Crystal  Symmetry  Case  Method  C13 [GPa]  C33 [GPa]  C44 [GPa]  VRH Poisson's ratio  Longitudinal sound velocity v$_{l}$ (polycrystalline) [km s⁻¹]  Transverse sound velocity v$_{t}$ of the polycrystalline aggregate [km s⁻¹]
RbBeSb  No. 194  -  PBEsol  7.60  50.17  14.60  0.209  3.929  2.384
BeCdSn2P4  I-4  -  r2SCAN  53.28  113.6  53.40  0.259  5.348  3.050
AgCuAl$_{2}$S$_{4}$  No. 121  -  HISS  63.56  100.6  37.54  0.331  5.661  2.845
Ti2BiAs  R-3m  on the lattice of Zr2BiAs  HSE06  20.24  88.30  26.09  0.286  3.377  1.848